First-principles data

[r²SCAN] Hf4AlC2N [P63/mmc]: electric field gradient Vzz at Al = -4.81 ×10²¹ V/m², η of the EFG at Al = 0.00, magnitude of the Al quadrupole coupling constant = 17.0 MHz, maximum aluminum nuclear quadrupole resonance (NQR) frequency = 5.11 MHz, electric field gradient Vzz at C = 0.29 ×10²¹ V/m², η of the EFG at C = 0.00